r2SCAN predicts that NiGe2 [Fm-3m] has a magnetization M of 0.00 μ_B/atom.
r2SCAN predicts that Mo replacing Ti (Mo_Ti) in ordered inverse spinel Zn2TiO4 (1 in 4) has a net spin magnetic moment per cell of 2 μ_B.
r2SCAN predicts that Ba2 Ge1 Zn1 [P21/m] has an elastic modulus c46 of -3.3 GPa.
HSE06 gives MnO2 [R-3m] a calculated direct gap Eg^dir of 3.47 eV. Experimentally, MnO2 (β, P42/mnm) has a band gap of 0.26 eV.
r2SCAN+U predicts that MnInCl2F [P4/mmm] has an energy offset ΔE to the next same-spin valence band of 0.09 eV.
r2SCAN+U predicts that Nb5V4O12 [Pm] has a shear modulus μ of 117 GPa and a Young's modulus of elasticity of 286 GPa.
r2SCAN+U gives Mg1 O13 P3 V3 [P21] an energy above the convex hull of 61 meV/atom and a crystal density of 3.31 g/cm³.
r2SCAN gives Bi1 In2 O8 Sb1 [Cmmm] a highest longitudinal-optic (LO) polar mode frequency of 738 cm-1.
r2SCAN predicts that Co1 Hf1 Ir1 [Imma] has a CIELAB lightness L* of 82, a CIELAB a* (+ red, − green) of 0.00, a b* coordinate in CIELAB colour space of 1 and a CIELAB chroma C* of 1.
r2SCAN gives Co4 Sc3 Ta1 [P4/mmm] a size of the spin moment per scandium atom with spin-orbit interaction included of 0.32 μ_B, a size of the spin moment per tantalum atom with spin-orbit interaction included of 0.16 μ_B, a size of the spin moment per cobalt atom with spin-orbit interaction included of 1.24 μ_B and a total spin magnetic moment with spin-orbit coupling of 2.30 μB per formula unit.
r2SCAN with spin–orbit coupling predicts that holes in Mg3 O8 V2 [R-3m] has a highest power factor normalised by the relaxation time at room temperature of 24 ×10¹⁰ W/(m K² s), a highest power factor normalised by the relaxation time at 600 K of 36 ×10¹⁰ W/(m K² s) and a highest power factor normalised by the relaxation time at 900 K of 41 ×10¹⁰ W/(m K² s).
r2SCAN gives Heusler Co2ZrSn [Fm-3m] a highest magnetic moment on any atom of 1.25 μ_B, a saturation magnetization of 0.38 T, an abs((N_↑ − N_↓)/(N_↑ + N_↓)) at EF of 100 % and an energy by which FM order is favored over the best competing order of 119 meV per magnetic atom. In the lab, it shows a saturation moment per atom of 0.453 μB (Heusler).
r2SCAN gives NdCu2Ga2 [I4/mmm] (remark: 4f moments left out) a magnetization M of 0.00 μ_B/atom.
r2SCAN+rVV10 with HSE06 band edges predicts that Zr on Er's site in Er2MgSe4 [Fd-3m] (remark: further charges may be stable) has a zero-phonon line (ZPL) for hole capture at q = 0 of 1.67 eV, an E_rel (h⁺ capture at q = 0) of 0.31 eV, an avg. phonon energy (h⁺ capture at q = 0) of 26 meV, a lower bound on the HR factor for hole capture at charge 0 of 11.9, a classical energy barrier for hole capture by multiphonon emission at charge 0 of 1.48 eV and a peak emission energy Eem for hole capture at charge 0 (if radiative) of 1.36 eV.
r2SCAN+U predicts that Ba1 Cr2 Ni1 O8 [R-3] (at 600 K) has a frequency at 50% cumulative lattice thermal conductivity for 100 nm grains of 57 cm-1 and a frequency at 90% cumulative lattice thermal conductivity for 100 nm grains of 223 cm-1.
r2SCAN+U shifted to the HSE06 gap predicts that Ca1 Mn2 O4 [P21/m] has a refractive index (589 nm, 30° from c) of 1.93, a nb(589 nm) of 1.99 and a refractive index at 589 nm in a direction 36° from the a axis of 2.21. In experiments on Ca1 Mn2 O4 (marokite, Pbcm), the refractive index is 2.1 (single crystal, at 589 nm, least principal value, approximate value).